crystal; space group; system; functional; remark; result
Br2ClCs2I3S; Fmm2, #42; -; r2SCAN; doubtful; "mean electronic dielectric constant ε∞ 4.869; long-wavelength refractive index n∞ averaged over polarisation directions 2.207"
CaF6LiSc; P-6, #174; -; LDA; -; "mean electronic dielectric constant ε∞ 2.640; long-wavelength refractive index n∞ averaged over polarisation directions 1.625; refractive index difference ne − no 0.045"
SeSr3Te2; Immm, #71; -; r2SCAN; -; "mean electronic dielectric constant ε∞ 5.137; long-wavelength refractive index n∞ averaged over polarisation directions 2.266"
GeI6RbSb; P312, #149; -; r2SCAN; -; "mean electronic dielectric constant ε∞ 4.675; long-wavelength refractive index n∞ averaged over polarisation directions 2.162"
CaO4Sr3; Pm-3m, #221; -; r2SCAN; -; "mean electronic dielectric constant ε∞ 3.526; long-wavelength refractive index n∞ averaged over polarisation directions 1.878; refractive index difference ne − no 0.000"
CaF6MgRb2; Fm-3m, #225; -; LDA; -; "mean electronic dielectric constant ε∞ 2.228; long-wavelength refractive index n∞ averaged over polarisation directions 1.492; refractive index difference ne − no 0.000"
AgS3ScSn; Cmc21, #36; -; PBEsol; -; "mean electronic dielectric constant ε∞ 12.42; long-wavelength refractive index n∞ averaged over polarisation directions 3.524"
Pb4SSe2Te; Pm, #6; -; PBEsol; doubtful; "mean electronic dielectric constant ε∞ 12.67; long-wavelength refractive index n∞ averaged over polarisation directions 3.559"
H6OsTh; R-3m, #166; at 4 GPa; AK13; -; "mean electronic dielectric constant ε∞ 7.790; long-wavelength refractive index n∞ averaged over polarisation directions 2.791; refractive index difference ne − no 0.090"